Formula & Symmetry & Case & Functional & Remark & Result \\
\hline
Dy2(CO3)3 & I213 & - & DFT-r2SCAN & - & n-type DOS effective mass 12 m_e; N_C (300 K) 1.1e+21 per cm³; energy separation to the next conduction band 0.00 eV \\
ordered ZnGe0.5Si0.5N2 & P21 & - & DFT-r2SCAN & - & max. thickness-shear k² 2.0 %; largest effective transverse piezoelectric coefficient of a clamped film 0.62 C/m2; largest energy harvesting figure of merit e_31,f²/ε 4.2 GPa \\
TiTaMn2 & P4/mmm & - & DFT-r2SCAN & - & magnetic moment on the titanium atom -0.36 μB; magnetic moment on the tantalum atom -0.24 μB; magnetic moment on the manganese atom 0.74 μB \\
ScFe6Sn6 & P6/mmm & - & DFT-r2SCAN & - & DOS at E_F 0.45 per eV per atom \\
orthorhombic YF3 & Pnma & Y interstitial (Y(i)), growth conditions most conducive to defect formation & r²SCAN with HSE06 band edges & - & formation energy E_f of the defect with charge +3 for a Fermi level at the top of the valence band -16.36 eV; formation energy E_f of the defect with charge +2 for a Fermi level at the top of the valence band -9.59 eV; formation energy E_f of the defect with charge +1 for a Fermi level at the top of the valence band -1.97 eV; formation energy E_f of the defect with charge 0 for a Fermi level at the top of the valence band 6.27 eV; formation energy E_f of the defect with charge -1 for a Fermi level at the top of the valence band 15.43 eV; formation energy E_f of the defect with charge -2 for a Fermi level at the top of the valence band 24.88 eV \\
Sc4Ni3Zn & P4/mmm & - & DFT-r2SCAN & - & Sc 3d PDOS at E_F (states/eV/Sc atom) 0.65; Ni 3d PDOS at E_F (states/eV/Ni atom) 0.47; Zn 3d PDOS at E_F (states/eV/Zn atom) 0.018 \\
Cu2HfTe2Se & C2/m & - & DFT-r2SCAN & - & Pugh ratio (K/G) 1.82; longitudinal elastic wave velocity (v_l) 3.21 km s⁻¹; sound velocity v_T (shear mode) 1.81 km s⁻¹; average speed of sound 2.01 km s⁻¹; characteristic Debye temperature Θ 207 K; lower limit of lattice thermal conductivity 0.45 W m⁻¹ K⁻¹ \\
CaLa2PtO6 & P21/c & (001) surface, top layer half a layer of La, then O, from the bulk band edges & DFT-HSE06 & - & surface EA 0.08 eV \\
MgAg2ZrSe4 & I-4 & ε_biax = +2.4% in the (001) plane & DFT-HSE06 & - & conduction-band effective mass 0.70 m_e \\
Cr2ZrO7 & Pnnm & - & r²SCAN+U & - & magnetic moment on the chromium atom 0.81 μB; magnetic moment on the zirconium atom 0.03 μB \\
ordered Hg0.75Zn0.25S & P-43m & gap: HSE06, wavelength: 589, thickness: 500 & r²SCAN+rVV10 with independent particles and HSE06's gap, where absorption reaches 1 per μm & - & photon energy at α = 1 × 10⁴ cm⁻¹ 1.06 eV \\
Fe3GaSn2 & P6/mmm & - & DFT-r2SCAN & - & largest atom-resolved magnetic moment 2.47 μB; magnetisation μ_0M 0.00 T; magnitude of the spin polarisation of the Fermi-level density of states 0.00 %; magnetic energy difference ΔE = E_other − E_FM (lowest-energy other order) -15 meV per magnetic atom \\
Zr2TaFe & - & film with its surfaces parallel to the (110) planes, t ≈ 9 Å, outermost Fe atoms replaced with Mn & BLYP & - & WF 3.04 eV \\
Cr(PO4)F & C2/c & T/K = 300 & r²SCAN+U & - & frequency at which the normalised accumulated lattice thermal conductivity for 100 nm crystallites reaches 50% 110 cm-1; frequency at which the normalised accumulated lattice thermal conductivity for 100 nm crystallites reaches 90% 333 cm-1 \\
HfS2 on WSe2 & - & - & HSE06 with r²SCAN's spin-orbit shift & - & calculated band gap E_g of WSe2 1.720 eV; calculated band gap E_g of HfS2 2.007 eV \\
amorphous Si82Al11B7 oxynitride with 10% N & - & - & DFT-r2SCAN & a learned potential made the glass & static dielectric constant ε_0 4.553 \\
ordered MgSe0.5S0.5 & P3m1 & - & r²SCAN shifted to the HSE06 gap & - & refractive index perpendicular to the c axis at 589 nm 2.09; refractive index n in the crystallographic c direction at λ = 589 nm 2.11 \\
Cu3Au-type ZrIr3 & - & - & DFT-r2SCAN & - & min. optical phonon freq. at Γ (imag. as negative) 138.6 cm-1 \\
Sc3Co2Pd & P4/mmm & (110) surface, 8.9 Å film & DFT-HSE06 & doubtful & WF 3.94 eV \\
ordered Sc3AsTe1.5S0.5 & C2/m & - & DFT-r2SCAN & - & bare intraband plasma frequency ħω_p 2.59 eV; lowest unscreened intraband plasma energy over electric-field directions 1.73 eV; lowest plasmon excitation energy 17.26 eV; solar absorptivity of the opaque material 59 %; daylight transmittance of a 10 nm film 48 %; energy width ΔE of the hyperbolic window 0.46 eV \\
Ca2In3 & Fdd2 & - & DFT-r2SCAN & - & resistivity–mean free path product along the worst axis 33.3 ×10⁻¹⁶ Ω m² \\
AgZn & Cmcm & - & DFT-r2SCAN & - & imaginary dielectric function ε_2 (interband only) at 0.5 eV 18; imaginary dielectric function ε_2 (interband only) at 0.75 eV 9.1; imaginary dielectric function ε_2 (interband only) at 1 eV 13; imaginary dielectric function ε_2 (interband only) at 1.25 eV 15; imaginary dielectric function ε_2 (interband only) at 1.5 eV 12; imaginary dielectric function ε_2 (interband only) at 2 eV 11 \\
Sb2Se3 & C2/m & - & r²SCAN+rVV10 & - & m* of holes at 10° from the normal to (001) 0.30 m_e; hole effective mass along the b axis 0.54 m_e; hole effective mass at 10° from the a axis 0.60 m_e \\
BiInTe & Pnma & electrons as charge carriers & r²SCAN + spin-orbit coupling & The undoped crystal's own electrons and holes change the coefficient by 10 μV/K or more up to 10¹⁹ per cm³ at 600 K and up to 10¹⁹ at 900 K, and the second set's often at heavier doping and lower temperature too. Those values hang on the gap, and on giving electrons and holes the same relaxation time. r2SCAN usually makes a gap too narrow. HSE06 gives these bands a gap of 0.37 eV & Seebeck coefficient S at T = 900 K and doping concentration 1e+18 cm⁻³ -111 μV/K; Seebeck coefficient S at T = 900 K and doping concentration 1e+19 cm⁻³ -174 μV/K; Seebeck coefficient S at T = 900 K and doping concentration 1e+20 cm⁻³ -203 μV/K; Seebeck coefficient S at T = 900 K and doping concentration 1e+21 cm⁻³ -84 μV/K \\